orthorhombic Hf<sub>2</sub>ZrFe<sub>4</sub>Si<sub>4</sub> (Immm, #71) by r²SCAN => mean Bader charge (Hf) 1.56 e, mean Bader charge (Zr) 1.60 e, mean Bader charge (Fe) -0.21 e, mean Bader charge (Si) -0.97 e
monoclinic Zr<sub>4</sub>Ni<sub>2</sub>S (C2/m, #12) by r²SCAN => mean Bader charge (Zr) 1.27 e, mean Bader charge (Ni) -1.70 e, mean Bader charge (S) -1.71 e
LaYTe2 (R-3m) by r2SCAN+rVV10 => mean Bader charge (La) 1.43 e, mean Bader charge (Y) 1.67 e, mean Bader charge (Te) -1.55 e
monoclinic La<sub>2</sub>RhGe (P2<sub>1</sub>/m, #11) by r²SCAN => mean Bader charge (La) 1.33 e, mean Bader charge (Rh) -1.43 e, mean Bader charge (Ge) -1.23 e
orthorhombic MoNi<sub>2</sub>Pt (Pnma, #62) by r²SCAN => mean Bader charge (Mo) 1.00 e, mean Bader charge (Ni) -0.05 e, mean Bader charge (Pt) -0.89 e
BaRhZnIn2 (P4/mmm) by r²SCAN => mean Bader charge (Ba) 1.12 e, mean Bader charge (Rh) -1.07 e, mean Bader charge (Zn) 0.00 e, mean Bader charge (In) -0.02 e
RbTcF5 (C2/c) by r²SCAN => mean Bader charge (Rb) 0.94 e, mean Bader charge (Tc) 2.42 e, mean Bader charge (F) -0.67 e
Mg(H2PO4)2·4H2O (P-1) by r2SCAN+rVV10 => mean Bader charge (Mg) 1.79 e, mean Bader charge (H) 0.65 e, mean Bader charge (P) 3.88 e, mean Bader charge (O) -1.44 e
tetragonal CrNi<sub>9</sub>In<sub>2</sub> (P4/mmm, #123) by r²SCAN => mean Bader charge (Cr) 0.86 e, mean Bader charge (Ni) -0.21 e, mean Bader charge (In) 0.53 e
Ag2O (Cmcm) by r²SCAN => mean Bader charge (Ag) 0.50 e, mean Bader charge (O) -1.00 e
PdSnSe (P213) by r²SCAN => mean Bader charge (Pd) -0.31 e, mean Bader charge (Sn) 0.87 e, mean Bader charge (Se) -0.56 e
tetragonal Ca<sub>3</sub>EuMn<sub>2</sub>O<sub>8</sub> (P4mm, #99) by r2SCAN+U => mean Bader charge (Ca) 1.59 e, mean Bader charge (Eu) 1.90 e, mean Bader charge (Mn) 1.94 e, mean Bader charge (O) -1.32 e
orthorhombic Ca<sub>12</sub>Cu<sub>5</sub>In (Immm, #71) by r²SCAN => mean Bader charge (Ca) 1.16 e, mean Bader charge (Cu) -1.86 e, mean Bader charge (In) -2.94 e
monoclinic Cu<sub>5</sub>Au<sub>3</sub>Zn<sub>3</sub> (Cm, #8) by r²SCAN => mean Bader charge (Cu) 0.12 e, mean Bader charge (Au) -0.57 e, mean Bader charge (Zn) 0.37 e
monoclinic Cr<sub>2</sub>PaSe<sub>6</sub> (C2/m, #12) by r2SCAN+rVV10 => mean Bader charge (Cr) 1.21 e, mean Bader charge (Pa) 2.13 e, mean Bader charge (Se) -0.76 e
rhombohedral Sr<sub>2</sub>NiGe (R3m, #160) by r2SCAN+rVV10 => mean Bader charge (Sr) 0.94 e, mean Bader charge (Ni) -0.74 e, mean Bader charge (Ge) -1.15 e